{"formula": "BaCo2(AsO4)2", "sg": "R-3", "case": "at 300 K", "xc": "r2SCAN+U", "cubic-to-harmonic force ratio in percent at classical thermal displacements": 16, "four-phonon percentage of the total scattering rate of heat-carrying phonons": 9, "percentage contribution of tunneling to thermal conductivity": 10}
{"formula": "Al2V2O7", "sg": "C2/c", "case": "at 300 K", "xc": "r2SCAN+U", "cubic-to-harmonic force ratio in percent at classical thermal displacements": 14, "four-phonon percentage of the total scattering rate of heat-carrying phonons": 10, "percentage contribution of tunneling to thermal conductivity": 19}
{"formula": "CrVO4-type TlPO4", "case": "at 300 K", "xc": "DFT (r2SCAN)", "cubic-to-harmonic force ratio in percent at classical thermal displacements": 13, "four-phonon percentage of the total scattering rate of heat-carrying phonons": 22, "percentage contribution of tunneling to thermal conductivity": 8}
{"formula": "MoIr3", "sg": "P63/mmc", "case": "at 300 K", "xc": "DFT (r2SCAN)", "cubic-to-harmonic force ratio in percent at classical thermal displacements": 13, "four-phonon percentage of the total scattering rate of heat-carrying phonons": 13, "percentage contribution of tunneling to thermal conductivity": 1}
{"formula": "monoclinic CeNbO4", "case": "at 600 K", "xc": "r2SCAN+U", "cubic-to-harmonic force ratio in percent at classical thermal displacements": 21, "four-phonon percentage of the total scattering rate of heat-carrying phonons": 25, "percentage contribution of tunneling to thermal conductivity": 35}
{"formula": "Mg4TiN4", "sg": "P-1", "case": "at 600 K", "xc": "DFT (r2SCAN)", "cubic-to-harmonic force ratio in percent at classical thermal displacements": 19, "four-phonon percentage of the total scattering rate of heat-carrying phonons": 8, "percentage contribution of tunneling to thermal conductivity": 15}
{"formula": "YVS3", "sg": "Pnma", "case": "at 300 K", "xc": "DFT (r2SCAN)", "cubic-to-harmonic force ratio in percent at classical thermal displacements": 17, "four-phonon percentage of the total scattering rate of heat-carrying phonons": 11, "percentage contribution of tunneling to thermal conductivity": 10}
{"formula": "Sr2FeF6", "sg": "P2_1/c", "case": "at 300 K", "xc": "r2SCAN+U", "cubic-to-harmonic force ratio in percent at classical thermal displacements": 25, "four-phonon percentage of the total scattering rate of heat-carrying phonons": 8, "percentage contribution of tunneling to thermal conductivity": 23}
{"formula": "ordered W0.5Mo0.5Te1.5Se0.5", "sg": "P3m1", "case": "at 300 K", "xc": "r2SCAN+rVV10", "cubic-to-harmonic force ratio in percent at classical thermal displacements": 13, "four-phonon percentage of the total scattering rate of heat-carrying phonons": 3, "percentage contribution of tunneling to thermal conductivity": 0.00}
{"formula": "Ca2CuO3", "sg": "Immm", "case": "at 300 K", "xc": "DFT (r2SCAN)", "cubic-to-harmonic force ratio in percent at classical thermal displacements": 16, "four-phonon percentage of the total scattering rate of heat-carrying phonons": 8, "percentage contribution of tunneling to thermal conductivity": 3}
{"formula": "FrNiAlF6", "sg": "Imma", "case": "at 600 K", "xc": "r2SCAN+U", "cubic-to-harmonic force ratio in percent at classical thermal displacements": 27, "four-phonon percentage of the total scattering rate of heat-carrying phonons": 23, "percentage contribution of tunneling to thermal conductivity": 39}
{"formula": "RbH3P2O6", "sg": "P-1", "case": "at 300 K", "xc": "DFT (r2SCAN)", "cubic-to-harmonic force ratio in percent at classical thermal displacements": 15, "four-phonon percentage of the total scattering rate of heat-carrying phonons": 30, "percentage contribution of tunneling to thermal conductivity": 57}